Q: What does r²SCAN give for Ga4Ti3Hf2 (P21/c)?
A: The N(EF) with SOC is 0.56 per eV per atom.

Q: What does r²SCAN give for Pd5Pt4Si4 (I4/m)?
A: The N(EF) with SOC is 0.24 per eV per atom.

Q: What does r²SCAN+rVV10 give for CoLuI (P-3m1)?
A: The N(EF) with SOC is 0.16 per eV per atom.

Q: What does r²SCAN+U give for PtNiSr2O6 (C2/m)?
A: The N(EF) with SOC is 0.37 per eV per atom.

Q: What does r²SCAN give for SnTi4Hf (P6/mmm)?
A: The N(EF) with SOC is 0.34 per eV per atom.

Q: What does r²SCAN give for BiTi8O7 (Cmmm)?
A: The N(EF) with SOC is 0.45 per eV per atom.

Q: What does r²SCAN give for GaPt6Pd5 (Immm)?
A: The N(EF) with SOC is 1.17 per eV per atom.

Task: estimate the r²SCAN+rVV10 result for SrBi3 (Immm).
Answer: N(EF) with SOC 0.62 per eV per atom

Task: estimate the r²SCAN result for IrSc5 (C2/m).
Answer: N(EF) with SOC 0.78 per eV per atom and cohesive energy Ec including the spin-orbit interaction 4.78 eV per atom

Task: estimate the r²SCAN result for AgPd3Te (P21/m).
Answer: N(EF) with SOC 0.36 per eV per atom

Task: estimate the r²SCAN result for CoMo5Ta6 (Immm).
Answer: N(EF) with SOC 0.56 per eV per atom

Q: What does r²SCAN give for RhMnSb (F-43m)?
A: The N(EF) with SOC is 0.58 per eV per atom.

Q: What does r²SCAN give for Mg2Rh3Sn (P-3m1)?
A: The N(EF) with SOC is 0.23 per eV per atom.

Q: What does r²SCAN give for Au5Cu5Pd2 (C2/m)?
A: The N(EF) with SOC is 0.27 per eV per atom.

Q: What does r²SCAN give for FePt2 (Immm)?
A: The N(EF) with SOC is 0.61 per eV per atom and the cohesive energy Ec including the spin-orbit interaction is 5.23 eV per atom.

Task: estimate the r²SCAN+rVV10 result for ZrTaTe4 (C2/m).
Answer: N(EF) with SOC 0.48 per eV per atom